Calculated properties

formula & symmetry & theory & remark & result \\
\hline
CsMgF3 & Pm-3m & r2SCAN+D3(BJ) & - & cell volume (5 atoms) 73.19 Å³; volume per atom 14.64 Å³ \\
SiGeO4 & I41md & GGA-PBEsol & - & unit cell volume 207.1 Å³; number of atoms in the cell 24 \\
ordered HgSn0.5Ge0.5As2 & I-42m, No. 121 & r²SCAN & - & volume of the conventional unit cell (16 atoms) 431.8 Å³ \\
MnGeO3 & Pbca, No. 61 & HSE06+D3 & D3 may have made this false & cell volume V 958.4 Å³; number of formula units Z 16 \\
LuOBr & P4/nmm, No. 129 & rev-vdW-DF2 & - & unit cell volume 118.3 Å³; number of atoms in the cell 6 \\
HfGeO4 & Pmmm, No. 47 & GGA-PBE & - & cell volume V 136.8 Å³; number of atoms in the cell 12 \\
Si2Al & P4/mmm & rev-vdW-DF2 & - & cell volume V 47.78 Å³; number of atoms in the cell 3 \\
InTaO2 & R-3m, No. 166 & MS-B86bl & - & unit cell volume (hexagonal axes) 180.4 Å³; number of formula units Z 3; volume per atom 15.03 Å³ \\
Sr3PbHf4Ge4O20 & P2 & r²SCAN & - & unit-cell volume (Z = 1) 449.3 Å³; volume per atom 14.04 Å³ \\
NbScSrBaO6 & Cm, No. 8 & MACE-MPA-0+D3(BJ) (machine-learned potential) & - & unit cell volume (Z = 2) 275.5 Å³ \\
Sc2YN3 & P-3m1, No. 164 & GGA-PBEsol & - & unit cell volume 73.01 Å³; number of formula units Z 1 \\
TiClI3 & P6_3mc, No. 186 & vdW-DF & - & cell volume (10 atoms) 456.1 Å³ \\